crystal; symmetry; method; result
Ca2VO4; P21/c; HSE06 hybrid DFT; calculated minimum direct energy gap 2.87 eV
tetragonal SrPt2SnSb (strontium platinum tin antimonide); P4/nmm; r2SCAN meta-GGA; heat of formation -0.87 eV per atom
monoclinic TlAsS2; P21/c; r²SCAN+rVV10; "nearest-neighbour bond length d(As–S) 2.18 Å; nearest-neighbour bond length d(Tl–S) 2.94 Å"
orthorhombic intermetallic LaMg5Ag2; Immm; r2SCAN meta-GGA; "σ_abs/V for a small spherical nanoparticle in water at λ = 400–700 nm 22 μm²/μm³; σ_abs/V for a small spherical nanoparticle in water at λ = 700–1350 nm 4.0 μm²/μm³"
tetragonal Cu2MgGeSe4; I-42m; r2SCAN meta-GGA; constant-volume specific heat capacity at 298 K 0.348 J/g·K
rhombohedral intermetallic TiTa2NbMo4; R-3m; r2SCAN meta-GGA; heat of formation -0.14 eV per atom
P63mc CdS(11-20) on C2/c Ta2O5(111); -; r²SCAN+rVV10 with HSE06 band edges; "valence band offset ΔEv (positive if lower in the substrate) 1.42 eV; conduction band offset ΔEc (positive if lower in the substrate) -1.07 eV"
monoclinic BiAuOS; P21; r²SCAN shifted to the HSE06 gap; "calculated onset energy in excess of the band gap Eg 0.18 eV; direct-transition absorption onset at α = 10 × 10⁴ cm⁻¹ 2.77 eV; optical absorption coefficient for vertical transitions at a wavelength of 589 nm 0.69 per μm; maximum theoretical PV efficiency for a 0.5-micrometer-thick absorber (direct absorption only) 18.1 %"